DFT results

rVV10 run on C6H8Ga2O4 (#2) finished: cell volume V (Z = 1) = 199.5 Å³
r2SCAN run on KC2S2 (I4/mmm) finished: cell volume V = 492.8 Å³, number of atoms in the cell = 20
r2SCAN run on La2Cu2Ge (C2/m) finished: cell volume V (20 atoms) = 472.2 Å³, volume per atom = 23.61 Å³
r2SCAN run on NaHf2N3 (#70) finished: cell volume V = 1150 Å³, number of formula units Z = 16